Formula	Space group	Case	Method	Remark	Result
Ba3MnHf2O9	P-3m1	-	r2SCAN+U	without LO-TO splitting	ω_max(Γ) 790 cm⁻¹
TaW	Cmmm, orthorhombic	-	r2SCAN	-	plasma frequency 7.77 eV; r.m.s. Fermi speed 7.15 ×10⁵ m/s; product of resistivity and mean free path 6.45 ×10⁻¹⁶ Ω m²; ħω_p,min 7.70 eV; maximum Drude plasma frequency 7.87 eV; resistivity × MFP along the best axis 6.16 ×10⁻¹⁶ Ω m²
Zr5Mn4Pt	P4/mmm	-	r2SCAN	-	E_form -0.22 eV atom⁻¹
KSbS2	C2/c, monoclinic	-0.75% uniaxial deformation along [010]	PBEsol	-	E_strain 0.066 meV/atom; σ (uniaxial, tension positive) -0.102 GPa
SrC8	Fddd, orthorhombic	-	r2SCAN	-	unscreened free-carrier plasma energy ħω_p 4.91 eV; smallest eigenvalue of the unscreened plasma frequency tensor 1.72 eV; lowest plasmon excitation energy 3.46 eV; transparency window width above the plasmon energy 0.44 eV; −ε_1/ε_2 at 633 nm 2.1; solar absorptance of an opaque sample 35 %
V2WMo2	C2/m, monoclinic	-	r2SCAN	-	bulk modulus B 251 GPa
MnGeO2Br	P21/m	-	r2SCAN+U+rVV10 shifted to the HSE06 gap	-	calculated absorption onset energy minus bandgap 0.17 eV; energy at which direct absorption first reaches 10 per micrometre 1.73 eV; theoretical maximum power conversion efficiency of a 0.5 μm thick solar cell from direct absorption 25.3 %
MgTiF6	R-3	at 600 K	r2SCAN	-	κ_L 2.3 W/mK; κ_lat without phonon-isotope scattering 2.3 W/mK; phonon thermal conductivity for a grain size of 100 nm 2.2 W/mK; phononic thermal diffusivity 0.78 mm²/s; constant-volume heat capacity 2.95 MJ/(m³ K); heat-capacity-weighted mean anharmonic linewidth relative to frequency (%) 7.5